Computed values

compound; symmetry; functional; result
SrNi2Ge2; I4/mmm; PET-OMat-S (machine-learned potential); "unit cell volume 180.8 Å³; number of formula units Z 2; volume per atom 18.08 Å³"
LuSbBi; C2, monoclinic; SevenNet-0 (machine-learned potential); volume of the unit cell (24 atoms) 682.5 Å³
BaAl2S4; Ama2, orthorhombic; MACE-MPA-0 (machine-learned potential); unit cell volume (Z = 4) 748.8 Å³
PbCd5S6; R3, rhombohedral; AM05; unit-cell volume (hexagonal axes, 36 atoms) 952.0 Å³
ordered InP0.5As0.5; I-42d, tetragonal; DFT (LDA); "conventional cell volume 419.5 Å³; number of atoms in the cell 16"
Na2InIrS4; P4122; DFT-r2SCAN; volume of the conventional unit cell (32 atoms) 612.2 Å³
GaBi; P4/nmm; r2SCAN+rVV10; "conventional cell volume 110.6 Å³; number of atoms in the cell 4; volume per atom 27.66 Å³"
Cs4Ca2Cl4IBr3; Amm2, orthorhombic; DFT-HSE06; "volume of the unit cell 1106 Å³; number of formula units Z 2; volume per atom 39.50 Å³"